- HfIn2Ga [#139]: DFT (r2SCAN) cohesive energy 3.76 eV/atom, states at Fermi level 0.25 per eV per atom, unenhanced Sommerfeld coefficient 2.40 mJ/(mol K²), density 9.79 g/cm³, formation energy with spin-orbit coupling -0.265 eV/atom
- K2Al2Sb2O7 [#164]: DFT (r2SCAN) vibrational entropy (50 K) 36 J/(mol K), vibrational entropy (100 K) 104 J/(mol K), vibrational entropy (200 K) 220 J/(mol K), vibrational entropy (298 K) 309 J/(mol K), vibrational entropy (600 K) 500 J/(mol K), vibrational entropy (1000 K) 658 J/(mol K)